Simulation summary

Li (111) on top of Nb₃B₂ (110), coincidence cell 2
functional: r²SCAN+rVV10
work of separation: 2.84 J/m²
shortest distance across: 2.26 Å
contact potential: -1.90 eV

Sr₂Ru₃O₁₀ (101̄) on top of fcc Co (100)
functional: r²SCAN+rVV10
work of separation: 3.33 J/m²
shortest distance across: 1.87 Å
contact potential: 0.88 eV

F-43m CdTe(111)B on P63/m LaBr3(10-10)
functional: r²SCAN+rVV10
work of separation: 0.311 J/m²
shortest distance across: 2.97 Å
interface dipole: -0.0294 eV

NiAl (110) on top of Mg₃Sb₂ (101̄1)
functional: r²SCAN+rVV10
remark: this method failed a lab check: work of separation
work of separation: 1.13 J/m²

P-6m2 MoP(10-10) on P63mc GaN(10-10)
functional: r²SCAN+rVV10
remark: this method failed a lab check: work of separation
work of separation: 1.74 J/m²

TiC (100) on top of GaP (110)
functional: r²SCAN+rVV10
remark: this method failed a lab check: work of separation
work of separation: 1.11 J/m²

Fm-3m Ca(111) on Cmcm LaRh(010)
functional: r²SCAN+rVV10
work of separation: 1.16 J/m²
shortest distance across: 3.05 Å
contact potential: 0.249 eV

Ag (100) on top of MgIn₂S₄ (100)
functional: r²SCAN+rVV10
remark: this method failed a lab check: work of separation
work of separation: 1.07 J/m²

Sc₂C (011̄1) on top of ZrN (100)
functional: r²SCAN+rVV10
work of separation: 3.08 J/m²
shortest distance across: 2.16 Å
contact potential: 0.970 eV

HfGe₂ (021) on top of LaLuO₃ (100)
functional: r²SCAN+rVV10
remark: this method failed a lab check: work of separation
work of separation: 1.23 J/m²

SrMg₂Sb₂ (0001) on top of ZnSiAs₂ (110)
functional: r²SCAN+rVV10
work of separation: 0.69 J/m²
shortest distance across: 2.51 Å
interface dipole: -1.25 eV

Pm-3m KMgF3(100) on F-43m HfPdSn(100)
functional: r²SCAN+rVV10
work of separation: 0.584 J/m²
shortest distance across: 2.12 Å
interface dipole: -1.40 eV